formula & symmetry & system & method & remark & result \\
\hline
HfTa2AlC2 & P63/mmc & - & r2SCAN meta-GGA & - & nearest neighbours (Ta–C) 2.17 Å; nearest neighbours (Hf–C) 2.30 Å; nearest neighbours (Ta–Al) 2.85 Å \\
NaBr(100) [Fm-3m] on top of AlInP2(100) [P-4m2] [zincblende (110)] & - & - & r2SCAN+rVV10 & - & work of separation 0.240 J/m²; shortest distance across 2.59 Å; interface dipole -0.885 eV \\
monoclinic Ta2SnO6 & C2/m, no. 12 & (0 1 0) face, 3.8 Å slab & HSE06 hybrid DFT & - & mean distance to the nearest neighbour 1.887 Å; distance between the film's outermost nuclei 2.315 Å; shortest distance between two atoms 1.837 Å \\
rhombohedral RbBrF6 & R-3m, no. 166 & free carriers (electrons) & HSE06 + spin-orbit coupling & The electrons are so heavy that they may hop rather than move in bands, which the calculation assumes & Seebeck coefficient at 600 K (doping 1e+18 per cm³) -815 μV/K; Seebeck coefficient at 600 K (doping 1e+19 per cm³) -616 μV/K; Seebeck coefficient at 600 K (doping 1e+20 per cm³) -418 μV/K; Seebeck coefficient at 600 K (doping 1e+21 per cm³) -217 μV/K \\
trigonal Hf6In2N & P-3m1, no. 164 & - & r2SCAN meta-GGA & - & net magnetic moment 0.14 μB/atom \\
monoclinic Ga5AsSb4 & Cm, no. 8 & - & HISS+SOC & - & mean electron effective mass 0.05 m_e \\
LiCa6Ni5N6 & P2/m & - & r2SCAN meta-GGA & - & computed band gap 0.22 eV \\
Sr3SnN & Pm-3m & - & r2SCAN+rVV10 & - & reflectance (450 nm) 26 %; reflectance (550 nm) 20 %; reflectance (633 nm) 13 %; reflectance (650 nm) 12 % \\
Tl2CaBr4 & Pbam & - & r2SCAN+rVV10 & - & shear modulus 8.4 GPa; Young's modulus 22.3 GPa; Poisson ratio 0.32; density 5.37 g/cm³; hydrostatic bulk modulus 20.2 GPa; universal anisotropy index 0.51 \\
monolayer Bi2Se3 on Hf(10-10) & - & - & r2SCAN+rVV10 with HSE06 band edges & the sheet didn't stay whole; this method failed a lab check: a barrier's change between two contacts, against spectra & hole barrier 1.342 eV \\
orthorhombic Ca6Pd5Ag & Cmmm, no. 65 & - & r2SCAN meta-GGA & - & formation energy -0.60 eV/atom \\
monoclinic Sr2Br3Cl & C2/m, no. 12 & - & r2SCAN+rVV10 & - & field gradient Vzz (Cl) 0.59 ×10²¹ V/m²; field gradient's asymmetry (Cl) 0.89; quadrupole coupling size (Cl) 1.17 MHz; highest NQR line (Cl) 0.656 MHz \\